Simulation summary

Within r2SCAN, La4RuSi [#15] is found to have a mean Bader charge (La) of 0.88 e, a mean Bader charge (Ru) of -1.61 e and a mean Bader charge (Si) of -1.92 e.

Within r2SCAN, HfRu2Zr [#225] is found to have a volume of 17 Å³/atom.

Within r2SCAN+U, Na2O4PuY [#10] is found to have a mean Bader charge (Na) of 0.86 e, a mean Bader charge (Y) of 2.15 e, a mean Bader charge (Pu) of 1.97 e and a mean Bader charge (O) of -1.46 e.

YSi2(11-20) [P6/mmm] on Pt2Te3(0001) [R-3m] was studied in r2SCAN+rVV10, where its work of separation equals 0.76 J/m², its shortest distance across equals 3.07 Å and its contact potential equals -0.89 eV.

Al2O6ScY [#148] was studied in r2SCAN (remark: without LO-TO splitting), where its top optical phonon equals 699 cm-1.

Within LDA, a neutral tellurium vacancy in PbRb2Te2 [#72] (30-atom simulation cell, with respect to the elemental phases) (remark: doubtful: it includes the strain energy of another functional's geometry) is found to have a defect formation energy of 1.9 eV.

Within r2SCAN+rVV10, BaLa5Sb6 [C2/m] is found to have a computed band gap of 0.0 eV.

Conduction electrons in boron nitride [#42] was studied in HSE06 + spin-orbit coupling, where its highest power factor over relaxation time (300 K) equals 5.4 ×10¹⁰ W/(m K² s), its highest power factor over relaxation time (600 K) equals 15 ×10¹⁰ W/(m K² s) and its highest power factor over relaxation time (900 K) equals 28 ×10¹⁰ W/(m K² s).

AlPdRuTi [#99] was studied in r2SCAN, where its absorption of a small sphere in water (400 to 700 nm) equals 9.1 μm²/μm³ and its absorption of a small sphere in water (700 to 1350 nm) equals 4.7 μm²/μm³.

Within r2SCAN+rVV10 shifted to the HSE06 gap, AlBa2S5Y [#36] is found to have an onset of direct absorption at 1 per μm of 3.53 eV, a computed onset above band gap of 0.51 eV, an onset of direct absorption at 10 per μm of 4.61 eV, a direct absorption at 589 nm of 0.00 per μm and an efficiency of an ideal solar cell 0.5 μm thick by direct absorption of 1.4 %.

Within r2SCAN-L, C2Nb3 [#127] is found to have a volume of 12 Å³/atom.

Within r2SCAN + spin-orbit coupling, holes in Sc3AsTe3 [P21/m] (remark: The undoped crystal's own electrons and holes change the coefficient by 10 μV/K or more up to 10²⁰ per cm³ at 300 K, up to 10²¹ at 600 K and up to 10²¹ at 900 K, and the second set's often at heavier doping and lower temperature too. Those values, of which some even have their sign reversed, hang on the overlap, and on giving electrons and holes the same relaxation time. r2SCAN can close a real gap) is found to have a Seebeck coefficient at 300 K (doping 1e+18 per cm³) of -7 μV/K, a Seebeck coefficient at 300 K (doping 1e+19 per cm³) of -7 μV/K, a Seebeck coefficient at 300 K (doping 1e+20 per cm³) of -2 μV/K and a Seebeck coefficient at 300 K (doping 1e+21 per cm³) of 11 μV/K.

GaKOS [#26] was studied in r2SCAN + spin-orbit coupling, where its valence spin splitting equals 0.00 meV and its conduction spin splitting equals 0.00 meV.

Within r2SCAN+rVV10, CH4N2S [Pmc21] is found to have an electrons per atom (filled shells, S 3p) of 4.5 and a band centre from the valence band top (filled shells, S 3p) of -1.52 eV.

Within r2SCAN, C3Hf2Nb [#164] is found to have a bulk modulus of 267 GPa.

Within r2SCAN, Pt2SrZn5 [#71] is found to have an electrons per atom (filled shells, Pt 5d) of 9.4, a band centre from the Fermi level (filled shells, Pt 5d) of -3.41 eV, an electrons per atom (filled shells, Zn 3d) of 10 and a band centre from the Fermi level (filled shells, Zn 3d) of -7.36 eV.

Gd2O15W4 [#14] (absolute temperature 300 K) was studied in r2SCAN, where its frequency below which heat is carried in 100 nm grains (50%) equals 33 cm-1.

Within r2SCAN, CrF2InSe [#123] is found to have a plasma frequency of 5.26 eV, a rms Fermi velocity of 8.14 ×10⁵ m/s, a resistivity times mean free path of 16.4 ×10⁻¹⁶ Ω m², a lowest plasma frequency of 2.93 eV, a highest plasma frequency of 6.10 eV and a resistivity times mean free path along best axis of 12.6 ×10⁻¹⁶ Ω m².

Within r2SCAN, Hf6NZr3 [#36] is found to have a resistivity times mean free path along worst axis of 29.6 ×10⁻¹⁶ Ω m².

Cd2Mg3S2Te3 [#8] was studied in r2SCAN, where its volume equals 30 Å³/atom.

Within a learned potential, amorphous Ge10S15.9Sb17Se39Si18 is found to have a density of 3.754 g/cm³, a number density of 32.776 atoms/nm³ and a mean coordination of 2.767.

Within HSE06, Be2H8LiPu [#147] is found to have a computed least direct gap of 1.69 eV.

GaZr2(PO4)3 [R-3c] was studied in r2SCAN, where its bulk over shear modulus equals 2.48, its longitudinal sound speed equals 7.43 km/s, its transverse sound speed equals 3.80 km/s, its mean sound speed equals 4.26 km/s, its Debye temperature equals 517 K and its minimum lattice thermal conductivity equals 1.4 W/(m K).

BaZnF4(010) [Cmc21] deposited on La2O2Te(103) [I4/mmm] was studied in r2SCAN+rVV10 with HSE06 band edges, where its valence offset (film less substrate) equals -5.30 eV and its conduction offset (film less substrate) equals -0.748 eV.